r²SCAN run on Mg4S3O5 [R3] finished: hole conductivity effective mass (directional harmonic mean) = 1.972 m_0, highest zone-center phonon frequency of the computed cell = 768.5 cm^-1, excess enthalpy over a mechanical mixture of Pa3̄ MgO₂ and Pa3̄ MgS₂ = 45.82 meV per atom
GGA-PBEsol run on Co4Cu3 [R-3m], (11-20) surface, 4.9 Å film finished: calculated band-gap energy = 0.00 eV
r²SCAN run on CuPd₂F₆ [No. 136] finished: formation energy = -1.53 eV/atom
r²SCAN run on LiNbO3-type magnesium metastannate, calculated at 600 K finished: lattice thermal conductivity κ_L = 7.8 W/(m K), lattice contribution to thermal conductivity in the isotopically pure limit = 7.9 W/(m K), polycrystalline lattice thermal conductivity (100 nm grain size) = 5.2 W/(m K), lattice thermal diffusivity = 2.3 mm²/s, isochoric volumetric heat capacity = 3.43 MJ/(m³ K), heat-capacity-weighted anharmonic linewidth (% of frequency) = 2.5
r²SCAN+rVV10 run on Sn₄SiSe₆ [No. 9] finished: calculated band-gap energy = 1.25 eV
r²SCAN+rVV10 run on UO2F2 [R-3m] finished: effective mass of electrons = 49.00 m_0
r²SCAN run on Ti₂CrNiRh₂Al₂ [No. 115] finished: aluminum electric field gradient (V_zz) = -0.54 ×10²¹ V/m², η_Q(Al) = 0.77, magnitude of the Al quadrupole coupling constant = 1.91 MHz, highest nuclear quadrupole resonance frequency of aluminum = 0.524 MHz
r²SCAN+U shifted to the HSE06 gap run on orthorhombic perovskite SrUO₃ finished: calculated E_onset − E_g = 0.46 eV, threshold energy for direct absorption of 10 per micrometer = 3.42 eV, linear absorption coefficient (direct transitions, 589 nm) = 0.00 per μm, ideal solar cell efficiency η (thickness L = 0.5 μm, direct absorption) = 6.2 %
phonons alone in r²SCAN, at 300 K run on Zr₈C₂N₃ [No. 12] finished: electronic mean free path ℓ at room temperature calculated with r²SCAN = 3.7 nm
r²SCAN+rVV10 with HSE06 band edges run on 2H-indium arsenide, Asᵢ defect, under the most favorable growth conditions for the defect finished: ΔH_f (E_F = E_VBM + E_g/2) = 2.39 eV
r²SCAN-L run on Au₄In₃Sn₂Sb [No. 156], neutral Au_In defect (site 1 of 3), 30-atom simulation cell, with respect to the elemental phases (remark: doubtful: it includes the strain energy of another functional's geometry) finished: ΔE_f = 0.40 eV
r²SCAN+rVV10 run on C₂H₅Cu₂N₅O₅S [No. 14] finished: separation of the two highest valence bands in the VBM spin channel = 0.00 eV
HSE run on Sr4FeRuO8 [Cmmm] finished: calculated band-gap energy = 2.05 eV
r²SCAN run on AuNi₃Sn₃ [No. 8], (010) face, film 8.0 angstroms in thickness finished: E_surf = 1.22 J m⁻²
r²SCAN+rVV10 run on grossite calcium dialuminate (100)/cubic K₂Pt(111) finished: W_sep = 0.808 J m⁻², shortest film–substrate distance = 2.56 angstrom, interface dipole = 0.862 eV
r²SCAN run on FeRuIrSi [No. 216], Mössbauer signal from 193Ir nuclei finished: chemical isomer shift of Ir relative to iridium metal = -0.46 mm/s, iridium quadrupole splitting Δ = 0.00 mm/s